crystal	space group	system	theory	remark	result
intermetallic TiW	Cmmm	-	r²SCAN	-	calculated density 12 g/cc
intermetallic TaAu<sub>5</sub>	P4/mmm	(110) facet, 8.2 Å slab	HSE06	doubtful: it includes the strain energy of another functional's geometry	surface energy γ 1.35 J/m²
intermetallic Pr<sub>2</sub>Pt<sub>2</sub>In	P4/mbm	-	PBEsol	-	calculated bandgap energy 0.00 eV
SrLu2S4	Pnma	-	r²SCAN	-	a-axis hole mass m<sub>h</sub>,a 0.42 m_e; hole effective mass along c 1.5 m_e; effective mass of holes in the b direction 2.4 m_e
Y<sub>2</sub>CoNiB<sub>2</sub>N<sub>2</sub>	P-4m2	-	PBEsol	-	resistivity ρ at 300 K 21.0 micro-ohm cm
intermetallic LaAu<sub>3</sub>In<sub>4</sub>	P4/mmm	-	PBEsol with spin–orbit coupling	-	a-axis resistivity at 300 K 17 micro-ohm cm; ρ (I ∥ c) at 300 K 56 micro-ohm cm
Cu<sub>3</sub>SbSe<sub>4</sub>	P-43m	-	r²SCAN	-	unscreened free-carrier plasma energy ħω_p 2.38 eV; solar absorptance of an opaque sample 67 %; daylight transmission at 10 nm thickness 54 %; mean ε2 over 800–2500 nm (interband only, no Drude term) 9.3
Al<sub>x</sub>Ga<sub>1−x</sub>Sb (x = 0.875)–InAs<sub>1−x</sub>P<sub>x</sub> (x = 0.25) heterointerface on a (001) GaSb substrate	-	-	HSE06 with spin–orbit coupling	-	CBO (second layer − the first layer) -1.253 eV; VBO (first layer − the second layer) 0.295 eV; calculated E<sub>g</sub>(first layer) 1.394 eV; calculated E<sub>g</sub>(second layer) 0.435 eV